Computed values

CaYAgIn in F-43m, No. 216 was studied in DFT-r2SCAN, where its cell volume (16 atoms) equals 413.0 Å³ and its volume per atom equals 25.81 Å³.
Within CHGNet 0.3.0+D3(BJ) (machine-learned potential), 1T-SnSe2 in P-3m1 (remark: doubtful: it relaxed to a cell whose proportions differ from the given one's by over 8%) is found to have a cell volume of 73.71 Å³ and a number of formula units Z of 1.
RbK(BF4)2 in R-3m, No. 166 was studied in DFT-r2SCAN, where its cell volume (hexagonal axes) equals 520.2 Å³, its number of atoms in the cell equals 36 and its volume per atom equals 14.45 Å³.
Within DFT-r2SCAN, Cu2CN2 in I4/mmm, No. 139 is found to have a cell volume of 121.9 Å³ and a number of formula units Z of 2.
GeBi2S2Te2 in Imm2, No. 44 was studied in DFT-PBEsol, where its cell volume (Z = 2) equals 405.5 Å³.
Within DFT-r2SCAN, TiMn2B4 in Immm, No. 71 is found to have a cell volume (14 atoms) of 119.1 Å³ and a volume per atom of 8.510 Å³.
Within DFT-r2SCAN, Ca4MgO5 in C2/m, No. 12 is found to have a cell volume (20 atoms) of 258.4 Å³.
Within revTPSS, V5Se8 in C2/m is found to have a cell volume (Z = 2) of 485.7 Å³.
TiNbMoAl in P4mm was studied in optB88-vdW, where its cell volume (4 atoms) equals 66.40 Å³.
CuGePTe in R3m was studied in r2SCAN+D3(BJ)-ATM, where its cell volume (hexagonal axes) equals 273.6 Å³, its number of formula units Z equals 3 and its volume per atom equals 22.80 Å³.
Au2CdSnO4 in P4mm was studied in rVV10, where its cell volume equals 130.5 Å³ and its number of atoms in the cell equals 8.
Sc2TiAuN in P4/mmm, No. 123 was studied in DFT-r2SCAN, where its cell volume (5 atoms) equals 78.90 Å³.
Within HSE06+D3, YNiGe3 in Cmmm, No. 65 is found to have a cell volume (Z = 4) of 339.2 Å³.
Within DFT-r2SCAN, CuCo3SnSe5 in P-4m2, No. 115 is found to have a cell volume (Z = 2) of 460.4 Å³.
Ba2TiSnO6 in Fm-3m was studied in rigid-ion Morse (force field), where its cell volume (Z = 4) equals 536.0 Å³.
Within r2SCAN+rVV10, HfP2Se6 in Fdd2 is found to have a cell volume (72 atoms) of 2090 Å³.
Within DFT-PBEsol, Mg3WRh4 in I4/mmm, No. 139 is found to have a cell volume (16 atoms) of 233.0 Å³.
PtSi2As2 in Cc, No. 9 was studied in r2SCAN+rVV10, where its cell volume equals 366.6 Å³ and its number of atoms in the cell equals 20.
ThNI (thorium nitride iodide) in P4/nmm, No. 129 was studied in rev-vdW-DF2, where its cell volume equals 155.5 Å³ and its number of atoms in the cell equals 6.
rock-salt SrO in Fm-3m was studied in PET-OMat-S (machine-learned potential), where its cell volume equals 140.9 Å³ and its number of formula units Z equals 4.
Na4CuO3 in Cc, No. 9 was studied in DFT-PBEsol, where its cell volume equals 458.7 Å³, its number of atoms in the cell equals 32 and its volume per atom equals 14.33 Å³.
α-SnO in P4/nmm was studied in PBE+D3(BJ), where its cell volume equals 69.90 Å³ and its number of formula units Z equals 2.
Within r2SCAN+rVV10, Mn(NH3)2Cl2 in C2/m, No. 12 is found to have a cell volume of 245.7 Å³ and a number of formula units Z of 2.
MnVO3 in Cmcm, No. 63 was studied in r2SCAN+U, where its cell volume (20 atoms) equals 296.4 Å³ and its volume per atom equals 14.82 Å³.
Within DFT-PBE, Ba-122 (Ba-122) is found to have a cell volume (Z = 2) of 202.0 Å³.
Within EAM (force field), Fe3CoNi2 in P4/mmm, No. 123 is found to have a cell volume (Z = 1) of 68.14 Å³ and a volume per atom of 11.36 Å³.
Within DFT-r2SCAN, Li2CaGdF8 in I-4, No. 82 is found to have a cell volume of 293.8 Å³ and a number of formula units Z of 2.
Pt4Se5STe2 in P1, No. 1 was studied in r2SCAN+D3(BJ), where its cell volume equals 258.0 Å³, its number of formula units Z equals 1 and its volume per atom equals 21.50 Å³.
Tl2In2SnCl6 in C2/m was studied in r2SCAN+rVV10, where its cell volume equals 717.0 Å³ and its number of formula units Z equals 2.
Sn2FeTaO6 in Fm-3m, No. 225 was studied in SevenNet-l3i5 (machine-learned potential) (remark: not the ground state), where its cell volume (Z = 4) equals 517.5 Å³.
Sr4Zn in I4/m, No. 87 was studied in DFT-r2SCAN, where its cell volume (Z = 2) equals 446.7 Å³.
Within SevenNet-0 (machine-learned potential), Na3GaF6 (sodium hexafluorogallate) in Fm-3m, No. 225 is found to have a cell volume (Z = 4) of 551.4 Å³.